Simulation summary

| Formula | Symmetry | System | Theory | Remark | Heat of solution from its element [eV] |
|---|---|---|---|---|---|
| Sc4SeS2 | R-3m | dilute In solute | r²SCAN | it replaces Se; with a chemical potential of -3.82 eV for the replaced atom | -0.09 |
| rock-salt HfN | No. 225 | dilute Ru impurity | r²SCAN | it replaces Hf; with a chemical potential of -1.16 eV for the replaced atom | 3.51 |